First-principles data

Crystal	Symmetry	Case	Theory	Remark	Result
koechlinite (Bi<sub>2</sub>MoO<sub>6</sub>)	-	(110)-oriented surface, outermost layer O, subsurface BiO<sub>2</sub>	r²SCAN	-	unoccupied surface-state depth (E<sub>c</sub> − E<sub>ss</sub>) 0.15 eV; direction-averaged surface stress (tensile positive) -0.4 N/m
CsAuH<sub>4</sub>	C2/c	-	HSE06	-	computed E<sub>gap</sub> 4.77 eV
In2Ge2O7	Fd-3m	-	r²SCAN	-	first moment of the normalized indium partial phonon density of states 145 cm-1; first moment of the normalized germanium partial phonon density of states 290 cm-1; first moment of the normalized oxygen partial phonon density of states 481 cm-1
PtSO<sub>4</sub> (platinum(II) sulfate)	Cc	-	r2SCAN+rVV10	-	in-plane m<sub>e</sub>* 0.91 mₑ; electron DOS mass m<sub>de</sub> 4.1 mₑ; effective density of states in the conduction band at 300 K 2.1e+20 cm^-3; spacing of the two lowest CBs 0.00 eV; effective mass of a hole (m*<sub>h</sub>) 8.2 mₑ; effective mass of holes within the layers 5.9 mₑ
amorphous Ga2O3	-	interstitial Cu, mean over sites	HSE06	this method missed its lab check; a learned potential made the glass; only 3 of 6 sites gave a value	vertical trap level above the valence band edge for q = +3 → +2 1.15 eV; vertical defect level below E<sub>c</sub>, charge state +3 to +2 2.61 eV
orthorhombic MoRuP	-	-	r²SCAN	-	largest magnetic moment from the spin density integrated over an atomic sphere 0.49 Bohr magnetons; average spin splitting in the highest 1 eV of occupied states 0.044 eV; splitting between spin-up and spin-down bands averaged over the bottom 1 eV of empty states 0.035 eV; maximum spin polarisation of the current 15 %
melt-quenched amorphous 70.2SiO<sub>2</sub>–17Al<sub>2</sub>O<sub>3</sub>–12.9ZnO (mol%)	-	-	r2SCAN+rVV10	a learned potential made the glass	volumetric mass density 2.652 g/cm³; Young modulus 74.921 GPa; avg. CN of cations 4.028; bond length (mean) 1.705 Å; energy of formation -2.885 eV/atom
Ba<sub>2</sub>Ge<sub>5</sub>Si<sub>3</sub>O<sub>18</sub>	P-6	positive charge carriers (holes)	r2SCAN + spin-orbit coupling	-	S (900 K, doping 1e+18 cm⁻³) 790 μV K⁻¹; S (900 K, doping 1e+19 cm⁻³) 592 μV K⁻¹; S (900 K, doping 1e+20 cm⁻³) 393 μV K⁻¹; S (900 K, doping 1e+21 cm⁻³) 195 μV K⁻¹
Y<sub>2</sub>NiZnSi<sub>2</sub>	Pmm2	-	HSE06	-	computed E<sub>gap</sub> 0.00 eV
KCrV<sub>2</sub>O<sub>7</sub>	P2/c	-	r2SCAN+U	-	enthalpy of formation -2.39 eV/atom
BaSr<sub>2</sub>Au	R-3m	-	r²SCAN	-	resistivity × MFP, worst axis 560 ×10⁻¹⁶ Ω m²
AgTiNbO<sub>5</sub>	Cm	-	r2SCAN+rVV10	-	volume per atom 12.5 Å³/atom
ErMoC<sub>2</sub>	Pnma	-	r²SCAN	-	Er 5d PDOS at E<sub>F</sub> (states/eV/Er atom) 0.29; Mo 4d PDOS at E<sub>F</sub> (states/eV/Mo atom) 0.63; C 2p PDOS at E<sub>F</sub> (states/eV/C atom) 0.20
Ca<sub>2</sub>SnBiN	P4/mmm	-	r²SCAN	-	mean Ca Bader volume 14.0 Å3; mean Sn Bader volume 27.0 Å3; mean Bi Bader volume 43.5 Å3; mean N Bader volume 16.7 Å3
Pd3Pt12Ga	P4/mmm	-	r²SCAN	-	shortest Pt–Ga distance 2.74 Å; smallest platinum–platinum separation d<sub>min</sub> 2.74 Å; shortest Pd–Pt distance 2.78 Å
EuIn2	P63/mmc	-	r²SCAN	-	elastic constant C<sub>11</sub> 95.6 GPa; elastic constant C<sub>12</sub> 36.1 GPa; elastic constant C<sub>13</sub> 20.0 GPa; elastic constant C<sub>33</sub> 65.9 GPa; elastic constant C<sub>44</sub> 43.6 GPa